First-principles data

Crystal, Space group, Theory, Result
α-NaAlH4, -, DFT (PBE), calculated least direct gap 4.72 eV
tetragonal GdRu2P2, "I4/mmm, No. 139", DFT (r2SCAN), shear modulus 105 GPa; Young's modulus 258 GPa